[DFT (r2SCAN)] Y2Cu3Zn (Fmmm): volume = 18.7 Å³ per atom
[r2SCAN+U] Bi2FePd3O8 (P-1): volume = 12.6 Å³ per atom
[DFT (r2SCAN)] Zn4S3Se (P-4m2), at a pressure of 8 GPa: volume = 18.6 Å³ per atom
[DFT (r2SCAN)] TaNbCo4Al6 (I4/mmm), (100) biaxial strain, ε = -1%: volume = 12.8 Å³ per atom